Computed values

compound & space group & theory & remark & result \\
\hline
RbNpCl$_{4}$ & No. 15 & r²SCAN+rVV10 & - & unit cell volume 747.6 Å³; number of formula units Z 4; volume per atom 31.15 Å³ \\
CSe$_{2}$ (carbon diselenide) & No. 136 & rev-vdW-DF2 & doubtful: it relaxed to a cell whose proportions differ from the given one's by over 8% & unit cell volume (Z = 2) 185.5 Å³ \\
In$_{2}$S$_{3}$ (indium(III) sulfide) & No. 167 & PET-OMat-S (machine-learned potential) & - & unit cell volume (hexagonal axes, 30 atoms) 687.9 Å³ \\
LiSrCuO$_{2}$ & No. 15 & r2SCAN & - & unit cell volume 269.6 Å³; number of formula units Z 4; volume per atom 13.48 Å³ \\
filled skutterudite ThRu$_{4}$P$_{12}$ & - & r2SCAN & - & unit cell volume (Z = 2) 526.3 Å³ \\
SrPdZr$_{7}$O$_{16}$ & No. 1 & r²SCAN0 & - & unit cell volume 310.2 Å³; number of formula units Z 1; volume per atom 12.41 Å³ \\
Lu8AsPS4 & Amm2 & PBEsol & - & unit cell volume 574.5 Å³; number of atoms in the cell 28 \\
wurtzite InP & P63mc & PBE+D3(BJ) & - & unit cell volume 102.6 Å³; number of formula units Z 2 \\
CsLaS2 & R-3m & PBEsol & - & unit cell volume (hexagonal axes) 378.2 Å³; number of formula units Z 3; volume per atom 31.52 Å³ \\
Zn$_{3}$ScN$_{3}$ & No. 194 & r2SCAN & - & unit cell volume 159.0 Å³; number of atoms in the cell 14 \\
Mg3Sn2Te5 & C2/m & r2SCAN & - & unit cell volume (20 atoms) 579.5 Å³ \\
RhCo$_{3}$Ni$_{2}$Al$_{6}$ & No. 139 & r2SCAN & doubtful & unit cell volume 286.3 Å³; number of formula units Z 2 \\
LaGdCoAlO6 & Pm & r²SCAN+U & - & unit cell volume 215.0 Å³; number of atoms in the cell 20; volume per atom 10.75 Å³ \\
Ca$_{3}$BiP & No. 59 & r²SCAN+rVV10 & - & unit cell volume (10 atoms) 292.3 Å³ \\
BSeBr & No. 9 & r²SCAN+rVV10 & - & unit cell volume 304.1 Å³; number of atoms in the cell 12; volume per atom 25.34 Å³ \\
RhAgP$_{2}$O$_{8}$ & No. 12 & MACE-MPA-0 (machine-learned potential) & - & unit cell volume 311.9 Å³; number of formula units Z 2; volume per atom 13.00 Å³ \\
hcp Al & P63/mmc & rSCAN & - & unit cell volume (2 atoms) 32.08 Å³; volume per atom 16.04 Å³ \\
CrP$_{3}$ & No. 62 & r2SCAN & - & unit cell volume 267.2 Å³; number of atoms in the cell 16 \\
TiMnFe$_{4}$ & No. 187 & PBE & doubtful & unit cell volume 148.8 Å³; number of atoms in the cell 12; volume per atom 12.40 Å³ \\
Cd$_{3}$Zn$_{2}$STe$_{4}$ & No. 8 & Stillinger-Weber (force field) & - & unit cell volume 593.7 Å³; number of formula units Z 2; volume per atom 29.69 Å³ \\
Bi$_{2}$V$_{3}$(PO$_{4}$)$_{6}$ & No. 1 & r²SCAN+U & - & unit cell volume (35 atoms) 447.6 Å³ \\
La$_{8}$FeNi$_{2}$ & No. 12 & r2SCAN & - & unit cell volume (22 atoms) 698.9 Å³; volume per atom 31.77 Å³ \\
Zr$_{5}$Ru$_{4}$Cu & No. 123 & r2SCAN & - & unit cell volume 173.2 Å³; number of atoms in the cell 10 \\
NaMgBO$_{3}$ & No. 15 & HSE06 & - & unit cell volume 239.5 Å³; number of atoms in the cell 24 \\